Simulation summary

Formula & Symmetry & Method & Result \\
\hline
YCoAl5 & No. 123 & r2SCAN & volume of the conventional unit cell (Z = 1) 119.4 Å³ \\
Ti3AlB8 & No. 191 & r2SCAN & volume of the conventional unit cell 102.1 Å³; number of formula units Z 1 \\